Within DFT (r2SCAN), PtAg8 [No. 139] is found to have a cell volume (18 atoms) of 305.5 Å³.

rubidium chlorate [No. 160] was studied in hybrid DFT (HSE06), where its volume of the conventional unit cell (hexagonal axes, 15 atoms) equals 281.4 Å³.

Within MS2, LiTaOsSn [No. 216] is found to have a cell volume V of 248.0 Å³ and a number of formula units Z of 4.

YGaO3 [No. 155] was studied in SevenNet-l3i5+D3(BJ) (machine-learned potential), where its cell volume V (hexagonal axes) equals 367.3 Å³, its number of formula units Z equals 6 and its volume per atom equals 12.24 Å³.

Within DFT (r2SCAN), WRu5Al4 [P4/mmm] is found to have a unit-cell volume (Z = 1) of 136.0 Å³.

Pd2Ni2GeSi3 [Pm] was studied in MACE-MPA-0 (machine-learned potential), where its unit cell volume (8 atoms) equals 110.6 Å³.

LuInN2 [R-3m] was studied in DFT (r2SCAN), where its conventional cell volume (hexagonal axes) equals 155.8 Å³ and its number of atoms in the cell equals 12.

SrSnTe2 [No. 227] was studied in HSEsol, where its cell volume V equals 2180 Å³ and its number of atoms in the cell equals 64.

Within MACE-MPA-0 (machine-learned potential), KSO4 [No. 2] (remark: doubtful: it relaxed to a cell whose proportions differ from the given one's by over 8%) is found to have a unit cell volume (12 atoms) of 200.2 Å³.

Within rSCAN, Ta4VC2N3 [No. 156] is found to have a volume of the conventional unit cell of 106.4 Å³, a number of formula units Z of 1 and a volume per atom of 10.64 Å³.

TmPt3 [Pm-3m] was studied in OFR2, where its conventional cell volume (4 atoms) equals 65.76 Å³.

dhcp palladium [No. 194] was studied in PET-MAD-S 1.6 (machine-learned potential), where its unit cell volume equals 59.78 Å³ and its number of atoms in the cell equals 4.

Au12Zn3Sn [No. 123] was studied in PET-OMAD-S (machine-learned potential), where its unit cell volume (Z = 1) equals 267.8 Å³.

RbNiWCl6 [No. 17] was studied in r2SCAN+U+rVV10, where its volume of the conventional unit cell equals 496.8 Å³ and its number of formula units Z equals 2.

ilmenite LN was studied in DFT-PBEsol, where its cell volume (hexagonal axes, 30 atoms) equals 330.6 Å³.

MgIn2CuAl3Ge2 [No. 38] was studied in DFT (r2SCAN), where its unit cell volume equals 334.0 Å³, its number of atoms in the cell equals 18 and its volume per atom equals 18.56 Å³.